{"compound": "PtSrBa", "space_group": "P3m1, trigonal", "method": "r2SCAN+rVV10", "ratio of absorption cross-section to particle volume for a small sphere suspended in water at wavelengths of 400 to 700 nm [μm²/μm³]": 31, "ratio of absorption cross-section to particle volume for a small sphere suspended in water at wavelengths of 700 to 1350 nm [μm²/μm³]": 10}
{"compound": "Ga3InCu4Ca2", "space_group": "P-4m2, tetragonal", "method": "r2SCAN meta-GGA", "ratio of absorption cross-section to particle volume for a small sphere suspended in water at wavelengths of 400 to 700 nm [μm²/μm³]": 28, "ratio of absorption cross-section to particle volume for a small sphere suspended in water at wavelengths of 700 to 1350 nm [μm²/μm³]": 3.8}
{"compound": "La6CP2Se3", "space_group": "C2/m, monoclinic", "method": "r2SCAN+rVV10", "ratio of absorption cross-section to particle volume for a small sphere suspended in water at wavelengths of 400 to 700 nm [μm²/μm³]": 8.5, "ratio of absorption cross-section to particle volume for a small sphere suspended in water at wavelengths of 700 to 1350 nm [μm²/μm³]": 15}
{"compound": "ZnAu4MgSc2", "space_group": "R-3m, rhombohedral", "method": "r2SCAN meta-GGA", "ratio of absorption cross-section to particle volume for a small sphere suspended in water at wavelengths of 400 to 700 nm [μm²/μm³]": 30, "ratio of absorption cross-section to particle volume for a small sphere suspended in water at wavelengths of 700 to 1350 nm [μm²/μm³]": 2.6}
{"compound": "ZnTiZr4", "space_group": "Cmmm, orthorhombic", "method": "r2SCAN meta-GGA", "ratio of absorption cross-section to particle volume for a small sphere suspended in water at wavelengths of 400 to 700 nm [μm²/μm³]": 14, "ratio of absorption cross-section to particle volume for a small sphere suspended in water at wavelengths of 700 to 1350 nm [μm²/μm³]": 3.9}
{"compound": "Sn2RhLa5", "space_group": "Pbam, orthorhombic", "method": "r2SCAN meta-GGA", "ratio of absorption cross-section to particle volume for a small sphere suspended in water at wavelengths of 400 to 700 nm [μm²/μm³]": 17, "ratio of absorption cross-section to particle volume for a small sphere suspended in water at wavelengths of 700 to 1350 nm [μm²/μm³]": 6.3}
{"compound": "Sn2CuPd4Sr", "space_group": "R-3m, rhombohedral", "method": "r2SCAN meta-GGA", "ratio of absorption cross-section to particle volume for a small sphere suspended in water at wavelengths of 400 to 700 nm [μm²/μm³]": 32, "ratio of absorption cross-section to particle volume for a small sphere suspended in water at wavelengths of 700 to 1350 nm [μm²/μm³]": 4.8}
{"compound": "Hf4IrPt3", "space_group": "Pmm2", "method": "r2SCAN meta-GGA", "ratio of absorption cross-section to particle volume for a small sphere suspended in water at wavelengths of 400 to 700 nm [μm²/μm³]": 15, "ratio of absorption cross-section to particle volume for a small sphere suspended in water at wavelengths of 700 to 1350 nm [μm²/μm³]": 5.8}